DFT results

formula; space group; theory; result
erniggliite (Tl₂SnAs₂S₆); -; r2SCAN+rVV10; "elastic constant (C11) 90.0 GPa; elastic constant (C12) 41.5 GPa; elastic constant (C13) 14.4 GPa; elastic constant (C33) 44.0 GPa; elastic constant (C44) 12.1 GPa; elastic constant (C14) 1.7 GPa"
orthorhombic CaRhIn₂; #63; r²SCAN; "elastic constant (C44) 34.6 GPa; elastic constant (C55) 58.2 GPa; elastic constant (C66) 26.8 GPa"
orthorhombic Sc₃Se₂S; #71; r²SCAN; "elastic constant (C44) 36.2 GPa; elastic constant (C55) 80.9 GPa; elastic constant (C66) 33.5 GPa"
NaH2PO4·H2O; Pna21; r²SCAN; "elastic constant (C44) 18.1 GPa; elastic constant (C55) 15.5 GPa; elastic constant (C66) 15.3 GPa"
monoclinic Y₄Fe₂InGe₄; #12; r²SCAN; "elastic constant (C11) 167 GPa; elastic constant (C12) 60.7 GPa; elastic constant (C13) 20.6 GPa; elastic constant (C22) 145 GPa; elastic constant (C23) 73.0 GPa; elastic constant (C33) 158 GPa"
tetragonal ScMgIr₂; #123; r²SCAN; "elastic constant (C11) 266 GPa; elastic constant (C12) 123 GPa; elastic constant (C13) 118 GPa; elastic constant (C33) 269 GPa; elastic constant (C44) 91.1 GPa; elastic constant (C66) 101 GPa"
tetragonal BaRhSnGe₂; #107; r²SCAN; "elastic constant (C11) 134 GPa; elastic constant (C12) 52.1 GPa; elastic constant (C13) 53.2 GPa; elastic constant (C33) 134 GPa; elastic constant (C44) 38.1 GPa; elastic constant (C66) 37.7 GPa"
tetragonal Zr₆MoZn; #139; r²SCAN; "elastic constant (C11) 164 GPa; elastic constant (C12) 77.8 GPa; elastic constant (C13) 84.3 GPa; elastic constant (C33) 146 GPa; elastic constant (C44) 56.4 GPa; elastic constant (C66) 45.6 GPa"
tetragonal HfZrMoRh; #99; r²SCAN; "elastic constant (C11) 231 GPa; elastic constant (C12) 180 GPa; elastic constant (C13) 115 GPa; elastic constant (C33) 286 GPa; elastic constant (C44) 57.8 GPa; elastic constant (C66) 62.2 GPa"
Sb2AsSe; Cm; r2SCAN+rVV10; "elastic constant (C44) 43.4 GPa; elastic constant (C55) 7.6 GPa; elastic constant (C66) 8.6 GPa; elastic constant (C15) 10.9 GPa; elastic constant (C25) -4.1 GPa; elastic constant (C35) -4.0 GPa"
troilite (FeS); P-62c; r²SCAN; "elastic constant (C11) 135 GPa; elastic constant (C12) 56.4 GPa; elastic constant (C13) 53.1 GPa; elastic constant (C33) 173 GPa; elastic constant (C44) 16.2 GPa"
tetragonal NbRh₃Al₂; #123; r²SCAN; "elastic constant (C11) 403 GPa; elastic constant (C12) 117 GPa; elastic constant (C13) 156 GPa; elastic constant (C33) 364 GPa; elastic constant (C44) 131 GPa; elastic constant (C66) 98.6 GPa"